First-principles data

Crystal; Symmetry; Functional; Remark; Result
rhombohedral BeZnS₂; R3m, no. 160; r2SCAN+rVV10; -; "unit cell volume (hexagonal axes, Z = 3) 202.0 Å³; volume per atom 16.83 Å³"
cubic TaP; Fm-3m, no. 225; MACE-MPA-0 (machine-learned potential); -; "unit cell volume 118.4 Å³; number of formula units Z 4"
hexagonal Al₃Pd₂NiY₃; P-6, no. 174; DFT (r2SCAN); -; "unit cell volume 173.8 Å³; number of formula units Z 1"
Hf2SiN4; Pm; DFT-LDA; -; unit cell volume (Z = 2) 194.6 Å³
tetragonal Al₃Ti₄; I4/mmm, no. 139; DFT (PBEsol); -; "unit cell volume 226.2 Å³; number of atoms in the cell 14"
Ba2MoO3F4; Cc; DFT (r2SCAN); -; "unit cell volume (Z = 4) 626.0 Å³; volume per atom 15.65 Å³"
tetragonal Mo₅Ta₃; P4/mmm, no. 123; DFT (r2SCAN); -; "unit cell volume 131.5 Å³; number of formula units Z 1; volume per atom 16.44 Å³"
orthorhombic Ir₂Ca₃Ge₃; Cmcm, no. 63; DFT (r2SCAN); -; unit cell volume (Z = 4) 661.1 Å³
RbCuS; Pnma; r2SCAN+rVV10; -; "unit cell volume 381.2 Å³; number of atoms in the cell 12"
tetragonal NbYO₄; -; MACE-MPA-0+D3(BJ) (machine-learned potential); -; "unit cell volume 304.6 Å³; number of atoms in the cell 24"
4H-SiC; P63mc; DFT (r2SCAN); -; "unit cell volume 82.59 Å³; number of atoms in the cell 8; volume per atom 10.32 Å³"
tetragonal ordered W₀.₅Mo₀.₅Rh; P4/mmm, no. 123; DFT-LDA; -; "unit cell volume (4 atoms) 56.35 Å³; volume per atom 14.09 Å³"
orthorhombic Sn₃InCa₄; Pmm2, no. 25; DFT (r2SCAN); -; "unit cell volume (8 atoms) 244.6 Å³; volume per atom 30.58 Å³"
monoclinic BaSi₂O₅; P2₁/c, no. 14; DFT (r2SCAN); -; "unit cell volume 468.2 Å³; number of atoms in the cell 32"
gamma-Ca₂GeO₄; -; r2SCANh; -; unit cell volume (Z = 4) 402.1 Å³
monoclinic ZnRb₂AsH; P2₁/m, no. 11; PET-OMat-S (machine-learned potential); -; unit cell volume (10 atoms) 296.4 Å³
trigonal Sc₂Ca₁₀N₇; P-3m1, no. 164; DFT (r2SCAN); -; "unit cell volume 390.4 Å³; number of formula units Z 1"
orthorhombic CdSTe₄; Pmn2₁, no. 31; DFT (PBEsol); -; unit cell volume (Z = 2) 370.1 Å³
zircon-type VLuO₄; I4₁/amd, no. 141; DFT (r2SCAN); -; "unit cell volume (24 atoms) 305.9 Å³; volume per atom 12.75 Å³"
rhombohedral SrBa₂Si₆; R-3, no. 148; DFT (r2SCAN); -; unit cell volume (hexagonal axes, 27 atoms) 672.0 Å³
tetragonal NiCo₂Ge; P4/mmm, no. 123; DFT-LDA; doubtful: it relaxed to a cell whose proportions differ from the given one's by over 8%; unit cell volume (4 atoms) 41.95 Å³
tetragonal Pd₃MgSr₂As₄; P-4m2, no. 115; DFT (r2SCAN); -; unit cell volume (Z = 1) 206.2 Å³
trigonal VZrCa₂S₆; P-3m1, no. 164; DFT (PBE); -; "unit cell volume (10 atoms) 226.7 Å³; volume per atom 22.67 Å³"
orthorhombic Na₂GeP₂; Ibam, no. 72; DFT (r2SCAN); -; unit cell volume (Z = 4) 462.0 Å³
orthorhombic Al₂CaSe₄; Cccm, no. 66; DFT (r2SCAN); -; "unit cell volume 711.5 Å³; number of atoms in the cell 28"
vacancy-ordered double perovskite Cs₂TeBr₆; -; DFT (PBEsol); -; "unit cell volume 1285 Å³; number of atoms in the cell 36"
orthorhombic V₂CH; Pbcn, no. 60; DFT (r2SCAN); -; "unit cell volume (Z = 4) 132.2 Å³; volume per atom 8.260 Å³"
hexagonal MgCuAs; P6₃mc, no. 186; DFT (PBEsol); -; unit cell volume (6 atoms) 115.7 Å³
MnP-type NiSi; -; PET-OMAD-S (machine-learned potential); -; "unit cell volume 94.61 Å³; number of formula units Z 4"
RbK2ReO4; I-4; DFT (PBEsol); -; "unit cell volume 307.0 Å³; number of atoms in the cell 16"
γ-Si₃N₄; -; hybrid DFT (HSE06); -; "unit cell volume 458.1 Å³; number of atoms in the cell 56"
monoclinic WPO₄F; C2/c, no. 15; r2SCAN+U; -; unit cell volume (Z = 4) 377.2 Å³